Simulation summary

monoclinic Hf1 Mo1 O4 [C2/m, monoclinic], T/K = 300
functional: r²SCAN+U
lattice component of thermal conductivity (κ_l): 25 W/m-K
lattice thermal conductivity κ_l in the absence of isotopic disorder: 25 W/m-K
phonon thermal conductivity for a grain size of 100 nm: 14 W/m-K
lattice thermal diffusivity: 9.5 mm²/s
volumetric heat capacity at constant volume: 2.61 MJ/(m³ K)
mode-heat-capacity-weighted average anharmonic linewidth as a percentage of frequency: 1.3

NaY(PO4)F [C2/m], F vacancy
functional: r²SCAN with HSE06 band edges
remark: further charges may be stable
full width at half maximum of the emission band at 300 K for hole capture at charge 0: 0.76 eV

orthorhombic As3 Ga3 In2 N2 [Imm2, orthorhombic]
functional: r²SCAN
V/N: 19.5 Å³ per atom

film of P4/nmm PaAs₂ (001) on P4/nmm LaOCl (001)
functional: r²SCAN+rVV10
remark: this method failed a lab check: work of separation
separation work: 0.94 J/m²

tetragonal Co1 Cr1 Ni1 O4 [P4₁22, tetragonal]
functional: r²SCAN+U
bulk-to-shear modulus ratio: 3.69
P-wave velocity V_P: 7.14 km/s
transverse elastic wave velocity v_t: 3.18 km/s
Debye-averaged speed of sound: 3.59 km/s
T_D: 495 K
minimal lattice thermal conductivity (k_min): 1.6 W/m-K

orthorhombic Mg56 N48 Si7 Ti1 [F222, orthorhombic]
functional: r²SCAN
theoretical density: 2.96 g cm⁻³
energy relative to the most stable decomposition products: 90 meV atom⁻¹
atomization energy per atom: 4.21 eV per atom

orthorhombic Ba1 Be1 O2 [Cmce, orthorhombic]
functional: r²SCAN+rVV10
theoretical density: 5.76 g cm⁻³
energy relative to the most stable decomposition products: -20 meV atom⁻¹
atomization energy per atom: 5.94 eV per atom

monoclinic Mg2 Np1 Rb3 S6 [C2/m, monoclinic]
functional: r²SCAN+rVV10
E_f: -1.57 eV per atom

orthorhombic Cu1 F8 Ni2 Sr1 [Cmmm, orthorhombic]
functional: r²SCAN+U
bulk-to-shear modulus ratio: 3.04
P-wave velocity V_P: 5.20 km/s
transverse elastic wave velocity v_t: 2.49 km/s
Debye-averaged speed of sound: 2.80 km/s
T_D: 353 K
minimal lattice thermal conductivity (k_min): 1.0 W/m-K

monoclinic Ac1 Bi3 S6 [P2₁/m, monoclinic], Bi vacancy (V_Bi), Wyckoff position 2e (0.06, 0.25, 0.16), at the chemical potential limit most favorable to the defect
functional: r²SCAN+rVV10 with HSE06 band edges
remark: further charges may be stable
defect formation energy at mid-gap: 1.76 eV

Ti8Fe2ZnCd [I4/mmm], -0.75% uniaxial strain along [001]
functional: PBEsol
remark: without LO-TO splitting
highest-frequency Γ mode without LO–TO splitting: 342 cm-1

antiperovskite tetracobalt nitride, (111) in-plane biaxial strain of -1.5%
functional: r²SCAN+rVV10
V/N: 10.0 Å³ per atom

triclinic C₁₆H₂₂N₁₀O₁₀ [P-1, triclinic]
functional: r²SCAN+rVV10
shear modulus G: 6.6 GPa
Young modulus: 17.1 GPa
Poisson's ratio ν: 0.30
theoretical density: 1.67 g cm⁻³
bulk modulus: 12.9 GPa
universal anisotropy: 4.4

orthorhombic Np1 Pt1 [Cmcm, orthorhombic]
functional: r²SCAN
E_f: -1.07 eV per atom

rhombohedral Pb3 Te4 [R-3m, rhombohedral]
functional: r²SCAN+rVV10
V/N: 33.9 Å³ per atom

tetragonal Ba2 Se2 Te1 [I4/mmm, tetragonal], N incorporated on the Se sublattice (N_Se)
functional: r²SCAN+rVV10 with HSE06 band edges
FWHM at 300 K of the luminescence from electron capture by a centre of charge 0: 0.38 eV

orthorhombic B2 Ni1 Ti2 [Cmmm, orthorhombic]
functional: r²SCAN
λ at the reflectance dip: 690 nm
reflectance R(λ_dip): 45 %

hexagonal Hg1 Pd1 Pr1 [P-62m, hexagonal]
functional: r²SCAN
C_abs/V of a small sphere in water (400–700 nm): 18 μm²/μm³
C_abs/V of a small sphere in water (700–1350 nm): 6.9 μm²/μm³

trigonal Cs3 F9 Np1 Rb2 [P-3m1, trigonal]
functional: r²SCAN
atomization energy per atom: 4.33 eV per atom
theoretical density: 4.26 g cm⁻³
formation energy E_f calculated with spin–orbit coupling (SOC): -3.267 eV per atom

GeSbS [Pnna]
functional: r²SCAN+rVV10
E_f: -0.18 eV per atom

trigonal iron phosphate
functional: r²SCAN+U
splitting between the top valence band and the next same-spin band: 0.05 eV

orthorhombic Fe1 Nb1 Ni1 [Imma, orthorhombic]
functional: r²SCAN
principal EFG component V_zz at the Nb site: -1.50 ×10²¹ V/m²
EFG asymmetry parameter η at the Nb site: 0.59
absolute value of eQV_zz/h at the niobium nucleus: 11.6 MHz
frequency of the uppermost Nb NQR line: 1.87 MHz
principal EFG component V_zz at the Fe site: -4.05 ×10²¹ V/m²
EFG asymmetry parameter η at the Fe site: 0.25

Ag2SiTe2Se [Cmc21], electrons
functional: HSE06 + spin-orbit coupling
S at carrier concentration 1e+18 cm⁻³ and T = 300 K: -264 μV/K
S at carrier concentration 1e+19 cm⁻³ and T = 300 K: -101 μV/K
S at carrier concentration 1e+20 cm⁻³ and T = 300 K: -66 μV/K
S at carrier concentration 1e+21 cm⁻³ and T = 300 K: -42 μV/K

Pnnm FeAs2(001) on I-42d CuInS2(101)
functional: r²SCAN+rVV10 with HSE06 band edges
barrier height for holes going from FeAs₂ to CuInS₂: 0.156 eV
barrier height for electrons going from CuInS₂ to FeAs₂: 0.292 eV